DFT results

compound & space group & system & functional & remark & result & experiment \\
\hline
Ga2Al2PSb3 & Cm & - & PET-MAD-S 1.6 (machine-learned potential) & - & softest optical mode frequency at q = 0 (negative if unstable) 51.93 1/cm & - \\
La2CoNiN & P4/mmm & neutral vacant nitrogen site (VN), vs. pure elements, 30 atoms/cell & N12 & - & formation energy 3.07 eV & - \\
CsMo3As3 & P6_3/m & - & r²SCAN & - & calculated band gap 0.00 eV & - \\
alpha-B & R-3m & hydrogen interstitial (H_i) & r2SCAN with HSE06 band edges & - & emission linewidth at room temperature for hole capture by the -1 charge state 0.54 eV & - \\
Sc3Se2Te2 & C2/m & - & r²SCAN & - & cell volume per atom 26.1 Å³/atom & - \\
Ti2CO & I41/amd & (110) surface, 6.0 Å film & GGA-PBEsol & - & calculated band gap 0.00 eV & - \\
GeSe(100) covered by TiGe2(111) & - & - & r2SCAN+rVV10 & this method failed a lab check: work of separation & ideal work of separation 0.50 J m⁻² & - \\
NiB12H12 & C2/c & - & r2SCAN+rVV10 & - & me* (2° from [100]) 2.1 m₀; conduction-band effective mass at 2° from the normal to the (001) plane 37 m₀ & - \\
B3N2Sb & P-4m2 & - & GGA-PBEsol & - & softest optical mode frequency at q = 0 (negative if unstable) -170.0 1/cm & - \\
La2AgAlSe5 & Cmc2_1 & - & HSE & - & calculated Eg (direct) 1.95 eV; calculated electronic band gap Eg with SOC included 1.83 eV & - \\
TaNi & P4/mmm & same cell size and shape as TaPd & r2SCAN+SOC & - & net magnetization 0.12 μB/atom & - \\
Sc2NbCo2 & Immm & - & r²SCAN & - & partial DOS of Sc 3d states at EF per eV and Sc atom 0.50; partial DOS of Nb 4d states at EF per eV and Nb atom 0.85; partial DOS of Co 3d states at EF per eV and Co atom 0.57 & - \\
Ba3Mn2PtO9 (10-11) & R-3m & terminated by Ba over O, from the bulk band edges & HSE & - & surface ionization energy 5.70 eV & - \\
NiAs-type MgTe & P63/mmc & +4.5% shear strain between [1-100] and [11-20] & r2SCAN+D3(BJ)-ATM & - & static dielectric constant ε0 17.7 & unstrained MgTe (β, wurtzite, P63mc): static permittivity 6.1 \\
P4S9 & P21/c & -1% uniaxial strain along [100] & DD-r2SCANH & - & calculated Eg^dir 4.168 eV & - \\
Nb3WMn8 & P3m1 & - & r²SCAN & - & partial DOS of Nb 4d states at EF per eV and Nb atom 0.89; partial DOS of W 5d states at EF per eV and W atom 0.73; partial DOS of Mn 3d states at EF per eV and Mn atom 0.43 & - \\